DFT results

We ran r²SCAN on Cs$_{2}$Zn(SO$_{4}$)$_{2}$·6H$_{2}$O [P2$_{1}$/c] and found that its occupation n_5p per Cs atom is 6.0, its normalized first moment of the occupied Cs 5p projected density of states about the VBM is -5.72 eV, its occupation n_3d per Zn atom is 10, its normalized first moment of the occupied Zn 3d projected density of states about the VBM is -3.44 eV, its occupation n_1s per H atom is 0.4 and its normalized first moment of the occupied H 1s projected density of states about the VBM is -6.98 eV.
When LiBr·H$_{2}$O [Cmcm] is calculated with r²SCAN, the hull distance is 0.0 meV atom⁻¹, the atomization energy per atom is 3.44 eV/atom and the density is 2.75 g/cm3. In the lab, LiBr(H2O) (phase not stated) shows a density of 2.51 g/cm³.
When Ti$_{11}$O$_{18}$ [P1] is calculated with r2SCAN+U shifted to the HSE06 gap, the index of refraction at 589 nm along a principal axis tilted 16° from a is 2.47, the refractive index at 589 nm in a direction 17° from the b axis is 2.60 and the n(589 nm) at 19° from c is 2.91.
When Bi$_{2}$Cu$_{3}$O$_{8}$ [P2$_{1}$/c] is calculated with r2SCAN+U, the net magnetization is 0.0 μB/atom.
We ran GGA-PBEsol on Mn$_{5}$ZnGa$_{4}$ [P4/mmm] (+0.8% biaxial strain in the (001) plane) and found that its out-of-plane strain normal to (001) is -1.062 %.
We ran r²SCAN on SrMg2V2O8 [I41cd] (at 300 K) and found that its intragranular κ$_{lat}$ along the a axis (grain size 100 nm) is 1.4 W m⁻¹ K⁻¹, its lattice thermal conductivity along the b axis within a single 100 nm grain is 1.4 W m⁻¹ K⁻¹ and its lattice thermal conductivity κ$_{L}$ of an individual 100 nm crystallite along the c axis is 2.1 W m⁻¹ K⁻¹.
We ran r²SCAN on the (100) surface of ScRh2In [I4/mmm] and found that its work function Φ is 4.3 eV.
When the (100) surface of Mg2RhSnSbO8 [C2] (slab: large) is calculated with the study of adsorption in HSE06 (starting from r2SCAN's structures), the OH adsorption energy (HSE06) is 1.80 eV.
When ordered PdIn$_{0.5}$Al$_{0.5}$ [P4/mmm] is calculated with r²SCAN, the mean Bader charge on palladium atoms is -1.21 e, the mean Bader charge on indium atoms is 0.51 e and the mean Bader charge on aluminum atoms is 1.90 e.
We ran r²SCAN on Sc2Ni3PtSi4 [P-4m2] and found that its electric field gradient V$_{zz}$ at Sc is 1.78 ×10²¹ V/m², its Sc-site field-gradient asymmetry parameter is 0.01, its absolute value of the nuclear quadrupole coupling constant of scandium is 9.48 MHz and its highest nuclear quadrupole resonance frequency of scandium is 2.03 MHz.
We ran r²SCAN on Mg$_{2}$Pd$_{6}$H [Fm-3m] and found that its NN Pd–H separation is 1.99 angstrom and its NN Mg–Pd separation is 2.80 angstrom.
When Tl$_{Hf}$ in amorphous HfO$_{2}$ is calculated with HSE (remark: this method failed its lab check; a learned potential made the glass), the std. dev. of the -1/-2 charge transition level (above VBM, over sites) is 0.30 eV, the std. dev. of the -2/-3 charge transition level (above VBM, over sites) is 0.58 eV and the std. dev. of the -1/-3 charge transition level (above VBM, over sites) is 0.41 eV.